trigonal Nb6V3O11 (space group P-3m1); r2SCAN+U, with independent particles; imaginary refractive index k of the film at 365 nm: 1.59; film RI at 365 nm: 2.39
Ti3Co4Cu (space group R-3m); r2SCAN, with independent particles; imaginary refractive index k of the film at 365 nm: 3.68; film RI at 365 nm: 3.27
cubic Sc3HfTc2Al2 (space group Pn-3m); r2SCAN, with independent particles; imaginary refractive index k of the film at 365 nm: 3.13; film RI at 365 nm: 3.30